r2SCAN+rVV10 shifted to the HSE06 gap run on triclinic C₁₈H₂₂N₈O₂S₂ in P1̄ finished: optical absorption edge at 1 μm⁻¹ (direct transitions only) = 4.29 eV, theoretical absorption onset relative to the band gap = 0.10 eV, optical absorption edge at 10 μm⁻¹ (direct transitions only) = 4.30 eV, absorption coefficient at 589 nm from direct transitions = 0.00 per μm, η_max of an ideal 0.5 μm thick solar cell (direct transitions only) = 0.0 %
r2SCAN+rVV10 run on cubic CdSe (110) with a CuTe (001) overlayer (remark: this method failed a lab check: work of separation) finished: work of separation per unit area = 0.21 J m⁻²
hybrid DFT (HSE06) run on tetragonal TaWO₄ in P4̄2₁m (remark: doubtful: it includes the strain energy of another functional's geometry) finished: enthalpy of formation = -2.23 eV/atom
DFT (r2SCAN) run on LiDySe2 in R-3m finished: B/G = 1.64, compressional wave velocity = 3.71 km s⁻¹, transverse sound velocity = 2.15 km s⁻¹, average sound speed v_avg = 2.39 km s⁻¹, Debye temperature = 250 K, theoretical minimum κ_L = 0.55 W m⁻¹ K⁻¹
DFT (r2SCAN) run on α-CsB₅O₈ finished: electric field gradient V_zz at Cs = -6.48 ×10²¹ V/m², asymmetry parameter of the electric field gradient at Cs = 0.69, magnitude of the Cs quadrupole coupling constant = 0.537 MHz, position of the highest-frequency peak in the cesium NQR spectrum = 0.109 MHz
DFT (r2SCAN) run on orthorhombic Sr₄AlTaO₈ in Cmmm, temperature: 600 K finished: 50% quantile of the κ_L-weighted phonon frequency distribution = 68 1/cm, 90% quantile of the κ_L-weighted phonon frequency distribution = 376 1/cm
DFT (r2SCAN) run on G-phase Hf₆Co₁₆Ge₇ finished: occupation n_5d per Hf atom = 3.1, occupied Hf 5d band center relative to the Fermi level = -2.50 eV, occupation n_3d per Co atom = 7.9, occupied Co 3d band center relative to the Fermi level = -2.17 eV, occupation n_4s per Ge atom = 1.3, occupied Ge 4s band center relative to the Fermi level = -10.19 eV
r2SCAN+SOC run on orthorhombic Zr₃MoCN₃ in Amm2 finished: D(E) averaged from about 0.2 eV below to about 0.2 eV above E_F = 0.328 states/eV per atom
r2SCAN+rVV10 with HSE06 band edges run on hexagonal CdTe in P6₄22, I(Te), growth conditions most conducive to defect formation finished: defect formation enthalpy with the Fermi energy at midgap = -0.02 eV
DFT (PBEsol) run on LaAuPd2 in R3m finished: θ_D from elastic constants = 174.3 K
r2SCAN+rVV10 run on cubic Fr₂LiLuCl₆ in Fm3̄m finished: average volume of francium atoms by Bader partitioning = 38.9 Å^3, average volume of lithium atoms by Bader partitioning = 3.9 Å^3, average volume of lutetium atoms by Bader partitioning = 13.1 Å^3, average volume of chlorine atoms by Bader partitioning = 31.0 Å^3
DFT (r2SCAN) run on hexagonal BaLaZn₄ in P6/mmm finished: atomic volume = 25.4 Å3/atom
DFT (r2SCAN) run on LaCoZn in P-6m2 (remark: doubtful: a missing or small moment may come from starting with too little spin, or none) finished: lowest optical phonon frequency at Γ (imaginary shown as negative) = 73.86 1/cm
r2SCAN+rVV10 run on P42/mnm GeO2(101) on P63/mmc BN(0001) finished: work of separation per unit area = 0.36 J m⁻², closest atomic contact across the interface = 2.91 Å, interfacial dipole = 0.18 eV
r2SCAN+rVV10 run on C26H24N2O4 in P-1 finished: VB1–VB2 splitting = 0.07 eV
DFT (r2SCAN) run on AgZn8Ga5 in I-4 finished: D(E_F) = 0.27 per eV per atom
r2SCAN+rVV10 run on Cu2CdGeTe2Se2 in C2 finished: average phonon wavenumber = 133 1/cm, Debye temperature from the first moment of the phonon density of states = 256 K, largest frequency gap in the phonon band structure = 23 1/cm, vibrational zero-point energy = 24.8 meV/atom, specific isochoric heat capacity c_v at T = 298 K = 0.264 J g⁻¹ K⁻¹
DFT (PBEsol) run on rhombohedral Ca₃Sc₄O₉ in R3, in the Sr₃Sc₄O₉ lattice (remark: without LO-TO splitting) finished: ω_max(Γ) = 662 1/cm
DFT (r2SCAN) run on orthorhombic BiScO₃ in Pnma, temperature: 300 K finished: κ_lat (a axis) = 2.7 W m⁻¹ K⁻¹, κ_lat (b axis) = 2.7 W m⁻¹ K⁻¹, κ_ph ∥ c = 2.8 W m⁻¹ K⁻¹
r2SCAN+rVV10 run on CuV2Se4 in C2/m finished: D(E) averaged from about 0.2 eV below to about 0.2 eV above E_F = 0.659 states/eV per atom
r2SCAN+U run on VP2O7 in P21/c finished: occupation n_3d per V atom = 2.9, occupied V 3d band centre relative to the VBM = -3.69 eV, occupation n_3p per P atom = 1.1, occupied P 3p band centre relative to the VBM = -6.31 eV, occupation n_2p per O atom = 5.0, occupied O 2p band centre relative to the VBM = -3.91 eV
r2SCAN+rVV10 run on rhombohedral NaSn₂As₂ in R3̄m finished: net magnetic moment μ = 0.00 μB per atom
DFT (r2SCAN) run on awaruite (FeNi₃) finished: ferromagnetic stabilization energy at fixed geometry = 112.5 meV per magnetic atom, Δ(E_↑↓ − E_↑↑) per 1% increase in cell volume = 0.39 meV per magnetic atom, volume expansion with ferromagnetically aligned spins relative to antiferromagnetically aligned spins = 0.28 %, ratio of magnetic moment magnitudes, parallel to antiparallel spin order = 1.45
r2SCAN+rVV10 run on rhombohedral CaGa₂Bi₂ in R3̄m finished: Im ε_inter at ħω = 3 eV = 21, Im ε_inter at ħω = 5 eV = 7.0